Formula; Space group; Functional; Remark; Result
cubic CrN; -; PBE; not the ground state; conventional cell volume (8 atoms) 71.49 Å³
Ba4CuAu2Zn; Cm; HSE06; -; "conventional cell volume 1135 Å³; number of formula units Z 4"
AlB2-type UB2; -; vdW-DF2; -; conventional cell volume (3 atoms) 36.00 Å³
MgZn5CdO7; Cm; MACE-MPA-0 (machine-learned potential); -; conventional cell volume (Z = 2) 362.5 Å³
Co2Ir7Ag2Cu; Pm; SevenNet-l3i5 (machine-learned potential); -; "conventional cell volume 169.5 Å³; number of formula units Z 1; volume per atom 14.13 Å³"
Mg2TaPt3; P4/mmm; mBEEF; -; "conventional cell volume 91.48 Å³; number of formula units Z 1; volume per atom 15.25 Å³"
In3Bi3Te5Se; Cm; r2SCAN; -; "conventional cell volume (Z = 2) 831.8 Å³; volume per atom 34.66 Å³"
VMn2Al; P42/mmc; MACE-MPA-0 (machine-learned potential); -; "conventional cell volume 197.7 Å³; number of atoms in the cell 16"
Sc3Al; P6_3/mmc; PBE; -; conventional cell volume (Z = 2) 174.3 Å³
WP; P-6m2; r2SCAN; -; "conventional cell volume 28.92 Å³; number of formula units Z 1; volume per atom 14.46 Å³"
In3Te2; P-3m1; r2SCAN+rVV10; -; "conventional cell volume 608.6 Å³; number of formula units Z 4; volume per atom 30.43 Å³"
NbOFBr2; C2; rVV10; -; "conventional cell volume 463.4 Å³; number of atoms in the cell 20"
Rh; Fm-3m; PBEsol; -; conventional cell volume (4 atoms) 53.99 Å³
MgHfAgZn; F-43m; PET-OMat-S (machine-learned potential); -; conventional cell volume (Z = 4) 292.5 Å³
NiV2O6; P21/c; PBEsol; -; conventional cell volume (18 atoms) 172.3 Å³
Rh2ZnAuBi8; I4/mmm; HSE03; -; "conventional cell volume 636.4 Å³; number of formula units Z 2; volume per atom 26.52 Å³"
CsZnAs; P-6m2; r2SCAN+rVV10; -; "conventional cell volume 89.91 Å³; number of formula units Z 1"
Y2Ga3Al2N7; R3m; PET-OMAD-S+D3(BJ) (machine-learned potential); -; conventional cell volume (hexagonal axes, Z = 3) 429.8 Å³
La4RuAg3; P4/mmm; r2SCAN; -; conventional cell volume (Z = 1) 210.3 Å³
monoclinic InTaO4; -; PBEsol; -; conventional cell volume (12 atoms) 145.3 Å³
rock-salt InN; -; r2SCANh; -; "conventional cell volume 99.76 Å³; number of atoms in the cell 8"
Mg2TaN3; C2/c; PET-MAD-S 1.6+D3(BJ) (machine-learned potential); -; "conventional cell volume 291.1 Å³; number of formula units Z 4"
Pb2SiS4; P2_1/m; PBEsol; -; "conventional cell volume (Z = 2) 330.3 Å³; volume per atom 23.59 Å³"
CoBO3; P6322; r2SCAN; -; conventional cell volume (Z = 2) 79.40 Å³